{"compound": "chalcopyrite AgGaS2", "method": "r2SCAN meta-GGA", "r2SCAN-calculated ε_inf": 6.26, "observed": "electronic permittivity 5.7 (chalcopyrite)"}